Simulation summary

yttrium nickel borocarbide (YNi2B2C) (I4/mmm) / r2SCAN meta-GGA / unit cell volume 128.9 Å³ / number of formula units Z 2
wurtzite GaN (P63mc) / GFN1-xTB (tight binding) / conventional cell volume (4 atoms) 51.84 Å³